First-principles data

PBE+D3(BJ) run on romarchite (SnO), point defect Va_Sn⁰, calculated in a cell of 32 atoms finished: average outward displacement of the defect's nearest neighbors = 0.187 Å, largest displacement of a host atom = 0.187 Å